{"formula": "TiNbN2", "sg": "I4_1/amd", "xc": "GGA-PBEsol", "unit-cell volume [Å³]": 160.2, "number of formula units Z": 4, "volume per atom [Å³]": 10.02}
{"formula": "In4GaN2As3", "sg": "R3m", "xc": "PET-MAD-S 1.6 (machine-learned potential)", "unit-cell volume (hexagonal axes, 30 atoms) [Å³]": 651.4}
{"formula": "VZnCd2Ga3", "sg": "C2/m", "xc": "r²SCAN", "unit-cell volume [Å³]": 247.5, "number of atoms in the cell": 14, "volume per atom [Å³]": 17.68}
{"formula": "Pb2NbO2(SeO3)2Br", "sg": "P2_1", "xc": "r²SCAN", "unit-cell volume [Å³]": 476.6, "number of formula units Z": 2}
{"formula": "Ti2Ge2AsTe", "sg": "P4mm", "xc": "r²SCAN", "unit-cell volume (Z = 1) [Å³]": 107.5}
{"formula": "Th3Pd2Ge4", "sg": "C2/m", "xc": "r²SCAN", "unit-cell volume [Å³]": 396.2, "number of formula units Z": 2}
{"formula": "magnesium hafnate (MgHfO3)", "sg": "R-3", "xc": "r2SCAN+D3(BJ)", "unit-cell volume (hexagonal axes, 30 atoms) [Å³]": 340.5}
{"formula": "CrAlB3", "sg": "Cm", "xc": "MACE-MPA-0 (machine-learned potential)", "unit-cell volume (Z = 2) [Å³]": 89.43}
{"formula": "ThRh2", "sg": "Fd-3m", "xc": "GGA-PBEsol", "unit-cell volume [Å³]": 430.6, "number of atoms in the cell": 24}
{"formula": "RuCo2IrRh2Al6", "sg": "Pmm2", "xc": "GGA-PBEsol", "unit-cell volume (12 atoms) [Å³]": 151.0}
{"formula": "ErPSe4", "sg": "I4_1/amd", "xc": "MACE-MPA-0 (machine-learned potential)", "remark": "doubtful: it relaxed to a cell whose proportions differ from the given one's by over 8%", "unit-cell volume (24 atoms) [Å³]": 720.6}
{"formula": "CaMg3O8", "sg": "R-3", "xc": "LDA", "unit-cell volume (hexagonal axes, 36 atoms) [Å³]": 353.3}
{"formula": "CoCuSn3", "sg": "P6_3mc", "xc": "GGA-PBEsol", "unit-cell volume [Å³]": 189.8, "number of formula units Z": 2}
{"formula": "Pb2CdSnS4", "sg": "R-3m", "xc": "HSE06", "unit-cell volume (hexagonal axes, Z = 3) [Å³]": 585.8}
{"formula": "Ag2Pd14Te9", "sg": "I4/m", "xc": "r²SCAN", "unit-cell volume [Å³]": 976.5, "number of atoms in the cell": 50}
{"formula": "Ta3Nb2Pt", "sg": "Cmmm", "xc": "r²SCAN", "unit-cell volume (Z = 2) [Å³]": 208.6}
{"formula": "rock-salt CoO", "sg": "Fm-3m", "xc": "PBE+U", "unit-cell volume (Z = 4) [Å³]": 79.92}
{"formula": "Cu2In2SeSTe2", "sg": "C2", "xc": "GGA-PBEsol", "unit-cell volume (16 atoms) [Å³]": 413.0}
{"formula": "NbRh6Sn", "sg": "P4/mmm", "xc": "r²SCAN", "unit-cell volume [Å³]": 118.2, "number of formula units Z": 1}
{"formula": "Y3LuAl2O9", "sg": "P31m", "xc": "GGA-PBE", "unit-cell volume [Å³]": 193.5, "number of atoms in the cell": 15}
{"formula": "ScAgSn", "sg": "F-43m", "xc": "r²SCAN", "unit-cell volume (Z = 4) [Å³]": 272.2}
{"formula": "NiCuAl", "sg": "Cmcm", "xc": "SevenNet-l3i5 (machine-learned potential)", "remark": "doubtful: it relaxed to a cell whose proportions differ from the given one's by over 8%", "unit-cell volume [Å³]": 143.9, "number of formula units Z": 4, "volume per atom [Å³]": 11.99}
{"formula": "Pb4MnSe5", "sg": "R-3m", "xc": "r2SCAN+rVV10", "unit-cell volume (hexagonal axes) [Å³]": 810.3, "number of formula units Z": 3}
{"formula": "RhCo6Pt", "sg": "P-6m2", "xc": "GGA-PBEsol", "unit-cell volume [Å³]": 91.85, "number of atoms in the cell": 8}